First-principles data

formula & symmetry & case & theory & valence-band deformation potential [eV] \\
\hline
AuAlSiTe$_4$ & I$\bar{4}$, No. 82 & temperature: 600, bands: hse06, carriers: holes, doping: 19 & strained cells' levels (r2SCAN, without spin-orbit coupling) & 2.6 \\